DFT results

With DFT (PBEsol), we obtain for cubic TiBaO3 (Pm-3m) a unit cell volume of 62.56 Å³ and a number of formula units Z of 1.
Calculations on Ga2GeTe (P-4m2) with r2SCAN+rVV10 yield a cell volume V of 104.4 Å³ and a number of formula units Z of 1.
Calculations on TiReSe4 (Cmmm) with PET-MAD-S 1.6 (machine-learned potential) yield a unit cell volume (Z = 2) of 260.2 Å³ and a volume per atom of 21.69 Å³.
With GFN1-xTB (tight binding), we obtain for AlGaAs2 (P3m1) a unit cell volume of 91.22 Å³ and a number of formula units Z of 1.
With r2SCAN+U, we obtain for Cs2CrCl4 (C2/c) a volume of the conventional unit cell (28 atoms) of 920.6 Å³.
Calculations on Mo5Ta (P-3m1) with MACE-MPA-0 (machine-learned potential) yield a unit cell volume of 96.44 Å³ and a number of formula units Z of 1.
With DFT (PBEsol), we obtain for AlGaInAs3 (Imm2) a unit cell volume of 294.1 Å³, a number of atoms in the cell of 12 and a volume per atom of 24.51 Å³.
With DFT (PBEsol), we obtain for LiY2NCl2 (P63/mmc) a conventional cell volume of 209.6 Å³, a number of formula units Z of 2 and a volume per atom of 17.47 Å³.
With WC, we obtain for GeBiSbSe4 (I-4m2) a conventional cell volume of 376.1 Å³ and a number of formula units Z of 2.
Calculations on HgNi2Tm6 (Immm) with r2SCAN meta-GGA yield a cell volume V (Z = 4) of 845.3 Å³.
Calculations on GaCu6 (R-3m) with r2SCAN+SOC yield a conventional cell volume (hexagonal axes, Z = 3) of 249.3 Å³.
Calculations on Hf2YKO6 (Amm2) with LAK yield a volume of the unit cell of 277.6 Å³ and a number of formula units Z of 2.